Calculated properties

## NiBi2 (#12)
r2SCAN+rVV10 results
nickel phonon band centre: 154 cm⁻¹
bismuth phonon band centre: 72 cm⁻¹